Calculated properties

Ba2ZnBiP (space group P21/m) by r2SCAN and r2SCAN+rVV10 => high-frequency dielectric constant 10.4, ionic dielectric constant 8.67, refr. index 3.23, refractive index anisotropy (Δn) 0.970, reflectance in the transparent region below the gap 0.278, electronic part of the polarisability (αel) 31.3 Å³ per formula unit
K4H3Cl (space group Cmmm) by HSE06 hybrid DFT => calculated Eg 4.75 eV
AgGa2AsSe2 (space group I-4m2), As_Se by r2SCAN+rVV10 with HSE06 band edges (remark: further charges may be stable) => unpaired electron number in the q = 0 state 1, unpaired electron number in the q = -1 state 0.00
Mg2Rh2Ga (space group P4/mbm) by r2SCAN meta-GGA => principal component of the electric field gradient at the magnesium site 2.09 ×10²¹ V/m², ηQ(Mg) 0.76, size of the Mg NMR quadrupolar coupling CQ 10.1 MHz, highest nuclear quadrupole resonance frequency of magnesium 2.76 MHz, principal component of the electric field gradient at the rhodium site 3.44 ×10²¹ V/m², ηQ(Rh) 0.46
ScHfRhCo (space group F-43m), Au_Rh, 1 in 8 by HISS => electronic DOS in a window of about ±0.4 eV centered on the Fermi energy 0.267 states/eV per atom, electron spin polarization in an energy window around EF 70.73 %, total spin magnetic moment of the cell 10.04 μB, highest spin magnetic moment among all atomic sites 1.804 μB
ZrMnAs (space group I4/mmm) by r2SCAN meta-GGA => mean Bader effective charge QB of Zr 1.39 e, mean Bader effective charge QB of Mn 0.28 e, mean Bader effective charge QB of As -1.67 e
leucophane (NaCaBeSi2O6F) by r2SCAN meta-GGA => calculated density 2.98 g/cm3, energy relative to competing phases -19 meV per atom, cohesive energy Ec 6.00 eV per atom [experimental value: density 2.96 g/cm³ (leucophanite, measured specific gravity)]
Au4AgIn (space group C2/m), +1.6% uniaxial strain along [001], other dimensions held by DFT (PBEsol) (remark: without LO-TO splitting) => highest-frequency Γ mode without LO–TO splitting 150 cm^-1
Sc2InN3 (space group C2/m) by r2SCAN+D3(BJ)-ATM => calculated Eg 1.24 eV
Mg2TiGeO6 (space group R3) by DFT (PBEsol) => CBM effective mass 1.36 mₑ
VO2F (space group C2/c) by r2SCAN+U+rVV10 => net magnetic moment μ 0.00 Bohr magnetons per atom
Ni5Si (space group Cmmm), (151) surface by r2SCAN meta-GGA => γ_surf 2.30 J m-2